fcc Ir: calculated and measured properties

### Entropy at 300 K
| source | value | notes |
|---|---|---|
| DFT (LDA) | 34.56 J/(K mol Ir) | calculated |
| DFT-PBE | 36.41 J/(K mol Ir) | calculated |
| DFT-PBEsol | 35.03 J/(K mol Ir) | calculated |
| DFT-r2SCAN | 35.68 J/(K mol Ir) | calculated |
| PET-OMAD-S (machine-learned potential) | 34.24 J/(K mol Ir) | calculated |
| experiment | 8.48 cal/(mol K) | standard entropy, fcc, 298 K |
| experiment | 36.4 J/(mol K) | standard entropy, fcc, 298 K |
| experiment | 35 J/(mol K) | standard entropy, 298 K |

### Longitudinal speed of sound
| source | value | notes |
|---|---|---|
| BLYP | 5.05 km/s | calculated |
| DFT (LDA) | 5.662 km/s | calculated |
| SevenNet-0 (machine-learned potential) | 4.291 km/s | calculated |
| RPBE | 5.33 km/s | calculated |
| DFT-PBE | 5.413 km/s | calculated |
| optB86b-vdW | 5.49 km/s | calculated |
| DFT-r2SCAN | 5.582 km/s | calculated |
| revPBE | 5.35 km/s | calculated |
| OFR2 | 5.55 km/s | calculated |
| TPSS | 5.538 km/s | calculated |
| DFT-PBEsol | 5.614 km/s | calculated |
| rSCAN | 5.559 km/s | calculated |
| AM05 | 5.632 km/s | calculated |
| optB88-vdW | 5.34 km/s | calculated |
| experiment | 5380 m/s, or 5.38 km/s | fcc, 293 K |
| experiment | 5285 m/s, or 5.285 km/s | polycrystal, 293 K |

### Lattice thermal conductivity at 300 K
| source | value | notes |
|---|---|---|
| DFT-r2SCAN | 56 W/(m K) | calculated |
| experiment | 146 W/(m K) | thermal conductivity, fcc |
| experiment | 147 W/(m K) | thermal conductivity, fcc, 300 K |
| experiment | 1.465 W/(cm K), or 146.5 W/(m K) | thermal conductivity, fcc, 283 to 373 K |

### C12
| source | value | notes |
|---|---|---|
| rVV10 | 213 GPa | calculated |
| DFT-HSE06 | 260 GPa | calculated |
| WC | 252.1 GPa | calculated |
| PET-MAD-S 1.6 (machine-learned potential) | 173.1 GPa | calculated |
| revPBE+D3 | 257 GPa | calculated |
| DFT-r2SCAN | 250 GPa | calculated |
| B3LYP | 220 GPa | calculated |
| PBE+D3 | 250 GPa | calculated |
| GFN1-xTB (tight binding) | 142.5 GPa | calculated |
| DFT-PBEsol | 260.2 GPa | calculated |
| DFT-PBE | 232.1 GPa | calculated |
| r2SCAN0 | 269 GPa | calculated |
| DFT (LDA) | 274.4 GPa | calculated |
| SevenNet-l3i5 (machine-learned potential) | 300.5 GPa | calculated |
| experiment | 242 GPa | single crystal, 300 K |

### Shear modulus
| source | value | notes |
|---|---|---|
| MEAM (force field) | 225 GPa | calculated |
| DFT-HSE06 | 263 GPa | calculated |
| r2SCAN+rVV10 | 243.1 GPa | calculated |
| r2SCAN+D3 | 248 GPa | calculated |
| rev-vdW-DF2 | 228 GPa | calculated |
| DFT-PBEsol | 243.2 GPa | calculated |
| vdW-DF2 | 147.8 GPa | calculated |
| PW91 | 205.7 GPa | calculated |
| PBE+D3 | 240 GPa | calculated |
| TPSS | 235.4 GPa | calculated |
| r2SCAN+D4 | 245 GPa | calculated |
| PET-OMat-S (machine-learned potential) | 214.3 GPa | calculated |
| DFT-r2SCAN | 239 GPa | calculated |
| DFT (LDA) | 249.9 GPa | calculated |
| experiment | 214 GPa | - |

### Melting point
| source | value | notes |
|---|---|---|
| DFT-PBEsol | 2579 K | calculated |
| DFT-r2SCAN | 2334 K | calculated |
| experiment | 2454 °C, or 2727 K | fcc |
| experiment | 2455 °C, or 2728 K | - |

### Transverse speed of sound
| source | value | notes |
|---|---|---|
| DFT-PBE | 3.172 km/s | calculated |
| optB88-vdW | 3.11 km/s | calculated |
| DFT-r2SCAN | 3.264 km/s | calculated |
| MS2 | 3.32 km/s | calculated |
| PW91 | 3.067 km/s | calculated |
| DFT-PBEsol | 3.275 km/s | calculated |
| CHGNet 0.3.0 (machine-learned potential) | 1.866 km/s | calculated |
| OFR2 | 3.23 km/s | calculated |
| BEEF-vdW | 3.12 km/s | calculated |
| AM05 | 3.3 km/s | calculated |
| vdW-DF3-opt2 | 3.2 km/s | calculated |
| rVV10 | 3.1 km/s | calculated |
| PET-OMat-S (machine-learned potential) | 3.122 km/s | calculated |
| DFT (LDA) | 3.294 km/s | calculated |
| experiment | 3050 m/s, or 3.05 km/s | fcc |

### Poisson's ratio
| source | value | notes |
|---|---|---|
| DFT-PBEsol | 0.241 | calculated |
| DFT (LDA) | 0.245 | calculated |
| DFT-r2SCAN | 0.239 | calculated |
| r2SCANh | 0.232 | calculated |
| PET-OMat-S (machine-learned potential) | 0.236 | calculated |
| PBE+D3 | 0.237 | calculated |
| SevenNet-0 (machine-learned potential) | 0.404 | calculated |
| r2SCAN0 | 0.223 | calculated |
| MEAM (force field) | 0.248 | calculated |
| revTPSS | 0.239 | calculated |
| revPBE | 0.235 | calculated |
| TPSS | 0.237 | calculated |
| MACE-MPA-0 (machine-learned potential) | 0.282 | calculated |
| r2SCAN+D3 | 0.239 | calculated |
| experiment | 0.26 | - |
| experiment | 0.2495 | 298 K, quasi-isotropic |